Calculated properties

Crystal & Space group & System & Method & Remark & Total magnetic moment per atom [Bohr magnetons per atom] \\
\hline
Sc3ZrN & Cm, no. 8 & - & DFT (r2SCAN) & the magnetic order is undecided & 0.19 \\
NbCrCo2 & Cmcm, no. 63 & - & DFT (r2SCAN) & - & 1.28 \\
BaMnFeP2O8 & R3, no. 146 & - & DFT-PBEsol & not the ground state; doubtful: two programs disagree under PBEsol & 0.69 \\
SrMgNi2 & Pmma, no. 51 & - & DFT (r2SCAN) & - & 0.00 \\
LiCa2PuS4 & P2/m, no. 10 & - & DFT (r2SCAN) & - & 0.62 \\
CoPt3Ni4 & Imm2 & +2% biaxial strain in the (100) plane, other dimensions held & DFT (r2SCAN) & - & 0.82 \\
MnCrSi2 & P21 & - & DFT (r2SCAN) & - & 0.75 \\
LaZnSn & P6_3/mmc, no. 194 & - & DFT (r2SCAN) & - & 0.00 \\
SrAcCuO4 & Cmcm, no. 63 & - & DFT (r2SCAN) & - & 0.00 \\
LiGdCu8Sb6F48 & R-3 & - & DFT (r2SCAN) & the magnetic order is undecided & 0.02 \\
Ni15CuGe4 & P4/mmm, no. 123 & - & DFT (r2SCAN) & - & 0.17 \\
BaB6O4N4 & C2/c, no. 15 & - & hybrid DFT (HSE06) & - & 0.00 \\
Sr2TiWO6 & P-1 & - & r2SCAN+U & - & 0.00 \\
Pb2FeTaO6 & P4/mmm, no. 123 & -1.2% biaxial strain parallel to (110) & hybrid DFT (HSE06) & not the ground state & 0.50 \\
CrRhCl6 & R3 & - & r2SCAN+U+rVV10 & - & 0.38 \\
Cs6MgTl6Ge6 & R-3, no. 148 & - & DFT (r2SCAN) & - & 0.00 \\
CePt & Cmcm, no. 63 & - & RPBE & in its own antiferromagnetic order & 0.00 \\
Mg4Zr5 & I4/mmm, no. 139 & - & DFT (r2SCAN) & - & 0.00 \\
AcRuO4Cl & C2/m, no. 12 & - & DFT (r2SCAN) & - & 0.00 \\
CsKPuCl6 & Cc, no. 9 & - & r2SCAN+U & - & 0.44 \\
ZrSi3S8 & P2_1, no. 4 & - & r2SCAN+rVV10 & - & 0.00 \\
YFeSi2 & P2_1/m, no. 11 & - & DFT (r2SCAN) & - & 0.00 \\
CrNi2Ru & Pmmn, no. 59 & - & DFT (r2SCAN) & - & 0.00 \\
Li2RhNpO6 & P2_1/c, no. 14 & - & DFT (r2SCAN) & - & 0.00 \\